Simulation summary

tetragonal Pd3CoFe4 [P4/mmm] by DFT-PBEsol => unit cell volume (Z = 1) 101.2 Å³
monoclinic GaLiAs2O7 [C2] by DFT-PBEsol => unit cell volume 251.3 Å³, number of formula units Z 2
α-elemental magnesium by DFT (LDA) => unit cell volume 43.07 Å³, number of atoms in the cell 2
trigonal Ge2HgS2Te [P-3m1] by r²SCAN+rVV10 => unit cell volume (6 atoms) 132.5 Å³, volume per atom 22.08 Å³
triclinic Ti8La7SrSb8O48 [P1] by hybrid DFT (HSE06) => unit cell volume 980.6 Å³, number of atoms in the cell 72, volume per atom 13.62 Å³
W2SSe3 [P-6m2] by GFN1-xTB (tight binding) => unit cell volume (12 atoms) 220.0 Å³
hexagonal NiRu3 [P-6m2] by PET-OMat-S (machine-learned potential) => unit cell volume 52.69 Å³, number of atoms in the cell 4
orthorhombic magnesium chromate(VI) [Cmcm] by PET-OMAD-S (machine-learned potential) => unit cell volume 290.8 Å³, number of atoms in the cell 24
rhombohedral Ga4PtNi3 [R3] by DFT (r2SCAN) => unit cell volume (hexagonal axes, Z = 3) 312.0 Å³, volume per atom 13.00 Å³
orthorhombic AlMg2Zn3Y3La3 [Imm2] by HSEsol => unit cell volume (24 atoms) 618.6 Å³
rock-salt ZrN [Fm-3m] by PW91 => unit cell volume 97.42 Å³, number of formula units Z 4, volume per atom 12.18 Å³
In3P2 [R-3m] by r²SCAN+rVV10 => unit cell volume (hexagonal axes) 756.9 Å³, number of formula units Z 6
trigonal Cd6TeSe5 [P31m] by DFT-PBEsol => unit cell volume 348.9 Å³, number of formula units Z 1
La2Fe2MnRhSi4 [C222] by PET-OMat-S (machine-learned potential) => unit cell volume (Z = 2) 335.3 Å³
β-AlGaO3 by MACE-MPA-0 (machine-learned potential) => unit cell volume (Z = 4) 203.1 Å³
rhombohedral ZnRh3La2 [R-3m] by r²SCAN+D3(BJ)-ATM => unit cell volume (hexagonal axes) 336.9 Å³, number of formula units Z 3, volume per atom 18.72 Å³